DFT (r2SCAN) gives orthorhombic Al3CaNi [#62] a width of the energy range where the principal components of Re ε differ in sign of 0.00 eV and a mean interband ε″ (800–2500 nm) of 42. DFT (r2SCAN) predicts that cubic CuGaIrNb [#216] has a conduction-band effective mass of 0.36 m₀. DFT (r2SCAN) predicts that Ra3Pb(SO4)4 [Pm] has an avg. Bader charge (Ra) of 1.76 e, an avg. Bader charge (Pb) of 1.62 e, an avg. Bader charge (S) of 4.06 e and an avg. Bader charge (O) of -1.45 e. hybrid DFT (HSE06) predicts that tetragonal GeIn2N4Zn [#121] has an electronic part of the relative permittivity (εel) of 6.07, an optical index n of 2.46, a Δn of 0.013, a R (below Eg) of 0.179 and an electronic contribution to the polarizability of 16.1 Å³ per formula unit. DFT (r2SCAN) predicts that cubic EuFe4P12 [#204] has a calculated E_gap of 0.00 eV. r2SCAN+rVV10 predicts that KBa3Hf2Nb2O12 [R-3m] has a volume of 13.8 Å^3/atom. r2SCAN+rVV10 with HSE06 band edges predicts that a Sm-on-Sb substitution in SbAsSe3 [Pnma, no. 62] (remark: further charges may be stable; 4f levels left out) has a transition level (2+/0) above Ev of 0.06 eV, a transition level (2+/0) below Ec of 0.87 eV, a transition level (0/2-) above Ev of 0.84 eV and a transition level (0/2-) below Ec of 0.10 eV. r2SCAN+rVV10 predicts that tetragonal AgCl6Cs2I [#139] has a conduction-band effective mass of 0.13 m₀. Meep, on r2SCAN predicts that Ti3Mn [Fm-3m] has a WGP extinction ratio at 365 nm of 42.7 dB and a WGP transmittance at 365 nm of 62 %. DFT (r2SCAN) predicts that a dilute Bi dopant in beta1-AlCu3 [#225] (remark: it replaces Al; with a chemical potential of -0.61 eV for the replaced atom) has a solution enthalpy referenced to the pure solute element of 2.01 eV. DFT (r2SCAN) gives tetragonal GaIn2La [#123] an absolute value of the nuclear quadrupole coupling constant of indium of 202 MHz, a highest ν_NQR(In) of 33.5 MHz, a main component Vzz of the EFG tensor at Ga of 7.79 ×10²¹ V/m², an asymmetry parameter η of the Ga EFG tensor of 0.00, an absolute value of the nuclear quadrupole coupling constant of gallium of 32.2 MHz and a highest ν_NQR(Ga) of 16.1 MHz. r2SCAN+rVV10 with HSE06 band edges gives SrTl(110)/Cu3TaSe4(110) (remark: this method failed a lab check: a barrier's change between two metals on one substrate) an Ec − EF at the interface of 0.42 eV and an EF − Ev at the interface of 1.98 eV. DFT (r2SCAN) gives a (010)-oriented film of Ag2Cu2O6Te (about 9 Å thick (on the ordered crystal's own axes)) (remark: not the ground state) a VBM depth below vacuum of 5.06 eV. r2SCAN+U gives MgFeIrO6 [P-31c] an axial strain εa (%) at a volume strain of 1% of 0.27 and a percent change in lattice parameter c per 1% change in volume of 0.45. DFT (r2SCAN) predicts that orthorhombic Hg2O3Zn [#36] has a ħω_p of 0.33 eV, a root-mean-square Fermi velocity of 1.88 ×10⁵ m/s, a resistivity–mean free path product (ρλ) of 978 ×10⁻¹⁶ Ω m², a smallest intraband plasma frequency of 0.22 eV, a plasma frequency along the direction where it is highest of 0.41 eV and a resistivity–mean free path product along the best axis of 595 ×10⁻¹⁶ Ω m². DFT (r2SCAN) gives tetragonal La5Tl3 [#140] a ħω_p of 1.82 eV, a root-mean-square Fermi velocity of 2.43 ×10⁵ m/s, a resistivity–mean free path product (ρλ) of 41.3 ×10⁻¹⁶ Ω m², a smallest intraband plasma frequency of 1.43 eV, a plasma frequency along the direction where it is highest of 2.43 eV and a resistivity–mean free path product along the best axis of 27.9 ×10⁻¹⁶ Ω m². DFT (r2SCAN) gives rhombohedral Au12Cu6Pd [#148] a main component Vzz of the EFG tensor at Cu of 0.52 ×10²¹ V/m², an asymmetry parameter η of the Cu EFG tensor of 0.94, an absolute value of the nuclear quadrupole coupling constant of copper of 2.77 MHz and a highest ν_NQR(Cu) of 1.57 MHz. r2SCAN+rVV10 gives monoclinic BrCl7Nb3 [#8] an in-plane conduction-band effective mass of 4.8 m₀, an electron effective mass mn* (density of states) of 3.6 m₀, a conduction-band effective DOS at room temperature of 1.7e+20 cm⁻³, a spacing of the two lowest conduction bands in the spin channel of the CBM of 0.90 eV, an energy offset to the CBM of the other spin channel of 0.35 eV and an effective mass of a hole (m*h) of 2.9 m₀. r2SCAN with HSE06 band edges predicts that a barium substitutional on potassium (Ba(K)) in beta-CK2O3 [#15] (site 4e at 0 0.33 0.25, in the growth that favours it most) (remark: further charges may be stable) has a defect formation enthalpy with the Fermi energy at midgap of -0.18 eV. DFT-PBEsol gives an antimony substitutional on sulfur (Sb(S)) in hexagonal N2STi2 [#194] (1 in 6) a DOS near EF (about ±0.4 eV) of 0.186 states/eV per atom. r2SCAN+rVV10 gives monoclinic GeLa6Sb5 [#12] an average Bader volume of La of 24.6 Å3, an average Bader volume of Ge of 39.5 Å3 and an average Bader volume of Sb of 44.3 Å3. DFT (r2SCAN) predicts that tetragonal Mo2B [I4/mcm] has a ħω_p of 5.78 eV, a root-mean-square Fermi velocity of 4.88 ×10⁵ m/s, a resistivity–mean free path product (ρλ) of 7.87 ×10⁻¹⁶ Ω m², a smallest intraband plasma frequency of 5.54 eV, a plasma frequency along the direction where it is highest of 6.22 eV and a resistivity–mean free path product along the best axis of 6.57 ×10⁻¹⁶ Ω m². r2SCAN+rVV10 with HSE06 band edges predicts that Bi2Te2Se(0001) with a Bi2O3(010) overlayer has a VBO (Bi2O3 − Bi2Te2Se) of -0.424 eV and a CBO (Bi2O3 − Bi2Te2Se) of 2.34 eV. DFT (r2SCAN) predicts that a tetragonal CFeGaY2(110) slab [#123] (top layer a half layer of Y, then FeGaC) has a surface relaxation Δz of the outer Y atoms (relative to the slab center, outward positive) of -0.14 Å. DFT-PBEsol predicts that a tetragonal BaCrO4(110) slab [#141] (5.6 Å film) has a surface electron affinity of 3.99 eV. r2SCAN+rVV10 gives triclinic As2RbSe4 [#2] an electron effective mass mn* (density of states) of 1.1 m₀, a conduction-band effective DOS at room temperature of 2.9e+19 cm⁻³, an E_CB2 − E_CB1 of 0.21 eV, an effective mass of a hole (m*h) of 1.1 m₀, a DOS effective mass m*_DOS (holes) of 1.9 m₀ and a 300 K effective density of valence-band states NV of 6.3e+19 cm⁻³. DFT (r2SCAN) predicts that tetragonal BaF8PbSr2 [#139] has an enthalpy of formation of -3.81 eV per atom. DFT (r2SCAN) predicts that tetragonal F4Fr2Hg [#139] has an E_hull of 0.0 meV per atom, a mass per unit volume of 7.37 g cm⁻³ and a SOC-corrected formation energy of -2.358 eV per atom. r2SCAN+rVV10 gives Ba2Pt3AgSb4 [P-4m2] a mass per unit volume of 9.87 g cm⁻³. DFT (r2SCAN) predicts that a monoclinic F2OTe(001) slab [#4] (top layer F, then Te, from the bulk band edges) has a surface electron affinity of 3.18 eV. DFT (r2SCAN) gives SrPtF5 [C2/c] an avg. Bader charge (Sr) of 1.76 e, an avg. Bader charge (Pt) of 1.64 e and an avg. Bader charge (F) of -0.68 e. DFT (r2SCAN) gives orthorhombic O4SSiY2 [#57] a main component Vzz of the EFG tensor at Si of 1.96 ×10²¹ V/m², an asymmetry parameter η of the Si EFG tensor of 0.09, a main component Vzz of the EFG tensor at S of -3.79 ×10²¹ V/m², an asymmetry parameter η of the S EFG tensor of 0.04, an absolute value of the nuclear quadrupole coupling constant of sulfur of 6.37 MHz and a highest ν_NQR(S) of 3.19 MHz.